DFT results

Task: estimate the r²SCAN result for VRu2Ir (P1).
Answer: energy above the convex hull 6 meV per atom, cohesive energy 6.41 eV atom⁻¹, density of states at the Fermi energy 0.66 per eV per atom, unrenormalised electronic heat capacity coefficient 6.20 mJ/(mol K²), ρ$_{calc}$ 13.64 g/cm3 and SOC-corrected formation energy -0.311 eV atom⁻¹

Q: What does r²SCAN give for Pd$_9$In$_2$Te (P4/mmm, no. 123)?
A: The energy above the convex hull is 39 meV per atom, the cohesive energy is 4.06 eV atom⁻¹, the density of states at the Fermi energy is 0.48 per eV per atom, the unrenormalised electronic heat capacity coefficient is 13.7 mJ/(mol K²), the ρ$_{calc}$ is 11.25 g/cm3 and the SOC-corrected formation energy is -0.391 eV atom⁻¹.

Task: estimate the r²SCAN+rVV10 result for K$_2$IrBr$_6$ (C2/m, no. 12).
Answer: energy above the convex hull 6 meV per atom, cohesive energy 3.12 eV atom⁻¹, density of states at the Fermi energy 0.46 per eV per atom, unrenormalised electronic heat capacity coefficient 9.63 mJ/(mol K²), ρ$_{calc}$ 4.76 g/cm3 and SOC-corrected formation energy -1.095 eV atom⁻¹

Task: estimate the a learned potential, harmonic, on a structure that the potential relaxed and DFT didn't result for CsW$_2$(NO$_2$)F$_{14}$ (P-1, no. 2).
Answer: upper-to-lower edge frequency ratio of the lowest phonon band gap (machine-learning potential, 1 if no gap) 1.11, ZPE (MLIP) 67.4 meV per atom and vibrational contribution to the entropy at T = 298 K (ML potential) 552 J/(mol K)

Q: What does r²SCAN give for Lu$_2$O$_2$S (P-3m1, no. 164)?
A: The lattice vibrational entropy at 50 K is 9.5 J/(mol K), the lattice vibrational entropy at 100 K is 34.5 J/(mol K), the lattice vibrational entropy at 200 K is 83.0 J/(mol K), the lattice vibrational entropy at 298 K is 122.0 J/(mol K), the lattice vibrational entropy at 600 K is 201.0 J/(mol K) and the lattice vibrational entropy at 1000 K is 263.0 J/(mol K).

Task: estimate the r²SCAN+rVV10, harmonic, at constant volume result for RuW7S16 (Amm2).
Answer: C$_v$ (r2SCAN, harmonic, T = 298 K) 506 J/(mol K)

Q: What does r²SCAN give for Y$_4$CoIn (C2/c, no. 15)?
A: The energy above the convex hull is 68 meV per atom, the cohesive energy is 4.18 eV atom⁻¹, the density of states at the Fermi energy is 0.75 per eV per atom, the unrenormalised electronic heat capacity coefficient is 10.56 mJ/(mol K²) and the ρ$_{calc}$ is 5.35 g/cm3.

Q: What does r²SCAN give for Sr$_2$Pd$_3$PtGa$_4$ (P-4m2, no. 115)?
A: The energy above the convex hull is 32 meV per atom, the cohesive energy is 4.08 eV atom⁻¹, the density of states at the Fermi energy is 0.49 per eV per atom, the unrenormalised electronic heat capacity coefficient is 11.6 mJ/(mol K²), the ρ$_{calc}$ is 8.08 g/cm3 and the SOC-corrected formation energy is -0.781 eV atom⁻¹.

Task: estimate the PET-OMAD-S (machine-learned potential) result for B33 HfNi.
Answer: frequency of the lowest Γ-point optical mode (negative values denote imaginary frequencies) 99.29 cm⁻¹, linear CTE α$_{avg}$ (300 K) 9.556 ppm/°C, overall Grueneisen parameter (T = 300 K) 1.655, Cp (300 K) 48.50 J/(mol K) and entropy at 298.15 K 73.96 J/(mol K)

Task: estimate the r²SCAN result for SrP2 (P21/m).
Answer: energy above the convex hull 95 meV per atom, cohesive energy 3.72 eV atom⁻¹, density of states at the Fermi energy 0.20 per eV per atom, unrenormalised electronic heat capacity coefficient 1.41 mJ/(mol K²) and ρ$_{calc}$ 3.58 g/cm3

Task: estimate the PBEsol+DMFT result for Sc2NbB6 (P6/mmm).
Answer: electronic specific-heat coefficient γ 4.167 mJ/(mol K²)

Q: What does r²SCAN give for Y$_4$PtGa$_{12}$ (Im-3m, no. 229)?
A: The energy above the convex hull is 0.0 meV per atom, the cohesive energy is 3.98 eV atom⁻¹, the density of states at the Fermi energy is 0.19 per eV per atom, the unrenormalised electronic heat capacity coefficient is 7.7 mJ/(mol K²), the ρ$_{calc}$ is 7.31 g/cm3 and the SOC-corrected formation energy is -0.669 eV atom⁻¹.

Task: estimate the r²SCAN result for CrMn2Ru (Fm-3m).
Answer: energy above the convex hull 0.0 meV per atom, cohesive energy 4.21 eV atom⁻¹, density of states at the Fermi energy 0.36 per eV per atom, unrenormalised electronic heat capacity coefficient 3.40 mJ/(mol K²) and ρ$_{calc}$ 7.94 g/cm3

Q: What does r²SCAN give for Zr$_6$AgSb$_2$ (P-62m, no. 189)?
A: The energy above the convex hull is 36 meV per atom, the cohesive energy is 5.17 eV atom⁻¹, the density of states at the Fermi energy is 0.75 per eV per atom, the unrenormalised electronic heat capacity coefficient is 15.93 mJ/(mol K²), the ρ$_{calc}$ is 7.42 g/cm3 and the SOC-corrected formation energy is -0.498 eV atom⁻¹.

Q: What does r²SCAN+rVV10 give for La$_3$ScO (Pm-3m, no. 221)?
A: The energy above the convex hull is 55 meV per atom, the cohesive energy is 5.20 eV atom⁻¹, the density of states at the Fermi energy is 0.81 per eV per atom, the unrenormalised electronic heat capacity coefficient is 9.55 mJ/(mol K²) and the ρ$_{calc}$ is 5.97 g/cm3.

Q: What does PBEsol+DMFT give for Pd4CuIn (P3m1)?
A: The electronic specific-heat coefficient γ is 11.496 mJ/(mol K²).

Q: What does r²SCAN give for Ca$_2$ScAu$_4$Ga$_3$ (P-4m2, no. 115)?
A: The energy above the convex hull is 99 meV per atom, the cohesive energy is 3.70 eV atom⁻¹, the density of states at the Fermi energy is 0.51 per eV per atom, the unrenormalised electronic heat capacity coefficient is 12.0 mJ/(mol K²), the ρ$_{calc}$ is 8.87 g/cm3 and the SOC-corrected formation energy is -0.680 eV atom⁻¹.

Task: estimate the r²SCAN result for B2 NdHg.
Answer: energy above the convex hull 0.0 meV per atom, density of states at the Fermi energy 1.10 per eV per atom, unrenormalised electronic heat capacity coefficient 5.16 mJ/(mol K²), ρ$_{calc}$ 10.33 g/cm3, net moment of the non-4f electrons 0.47 μB per formula unit and SOC-corrected formation energy -0.592 eV atom⁻¹

Q: What does r²SCAN give for GdMn$_2$Ge$_2$ (I4/mmm, no. 139)?
A: The energy above the convex hull is 0.0 meV per atom, the cohesive energy is 4.22 eV atom⁻¹, the density of states at the Fermi energy is 0.51 per eV per atom, the unrenormalised electronic heat capacity coefficient is 6.05 mJ/(mol K²) and the ρ$_{calc}$ is 7.46 g/cm3.

Q: What does r²SCAN give for Sc$_3$CoGa (Fmmm, no. 69)?
A: The energy above the convex hull is 127 meV per atom, the cohesive energy is 4.27 eV atom⁻¹, the density of states at the Fermi energy is 0.74 per eV per atom, the unrenormalised electronic heat capacity coefficient is 8.75 mJ/(mol K²) and the ρ$_{calc}$ is 4.65 g/cm3.

Q: What does r²SCAN+U give for GeVO4 (I-4)?
A: The lattice vibrational entropy at 50 K is 15.6 J/(mol K), the lattice vibrational entropy at 100 K is 39.6 J/(mol K), the lattice vibrational entropy at 200 K is 85.2 J/(mol K), the lattice vibrational entropy at 298 K is 123.6 J/(mol K), the lattice vibrational entropy at 600 K is 209.4 J/(mol K) and the lattice vibrational entropy at 1000 K is 280.8 J/(mol K).

Q: What does r²SCAN give for Pd2Sn with Co on 2 of 16 Pd sites and Zn on 2 of 8 Sn sites (remark: it fails the test of stability)?
A: The volume change on formation from the elements is -10.04 %, the heat of formation is -0.4519 eV/atom and the reaction energy for formation from competing phases is 0.0822 eV/atom.

Task: estimate the r²SCAN result for LuMn$_2$Ge$_2$ (I4/mmm, no. 139).
Answer: energy above the convex hull 0.0 meV per atom, cohesive energy 4.21 eV atom⁻¹, density of states at the Fermi energy 0.62 per eV per atom, unrenormalised electronic heat capacity coefficient 7.35 mJ/(mol K²) and ρ$_{calc}$ 8.28 g/cm3

Task: estimate the PBEsol+DMFT result for RhCu3 (Pmmm) (on the lattice of AuCu3).
Answer: electronic specific-heat coefficient γ 14.404 mJ/(mol K²)